DFT (r2SCAN) gives MgPd2Ag (Fm-3m) a unit-cell volume (Z = 4) of 253.4 Å³ and a volume per atom of 15.84 Å³.
r²SCAN+U+rVV10 gives thallium cobalt iridium chloride (TlCoIrCl6) (C2) a unit-cell volume of 471.1 Å³ and a number of formula units Z of 2.
PET-MAD-S 1.6 (machine-learned potential) predicts that Ba3SrGa4Si4 (P-6m2) has a conventional cell volume of 308.8 Å³, a number of formula units Z of 1 and a volume per atom of 25.74 Å³.
DFT (PBEsol) predicts that Pr24Mg7Mo (P4/mmm) has a cell volume V of 974.7 Å³ and a number of formula units Z of 1.
DFT-LDA predicts that the Ti-Pt-Pd compound TiPtPd2 (P4/mmm) has a unit cell volume of 56.84 Å³ and a number of atoms in the cell of 4.
DFT (r2SCAN) gives SrMnAlIn2 (P4/mmm) (remark: not the ground state; doubtful) a unit-cell volume (Z = 1) of 118.9 Å³.
r²SCAN+rVV10 predicts that ordered PdSe1.5S0.5 (P-3m1) has a unit cell volume (12 atoms) of 231.7 Å³ and a volume per atom of 19.31 Å³.
hybrid DFT (HSE06) predicts that the V-Mo-Ir-Rh compound VMoIrRh (Pmmm) has a cell volume of 55.44 Å³, a number of atoms in the cell of 4 and a volume per atom of 13.86 Å³.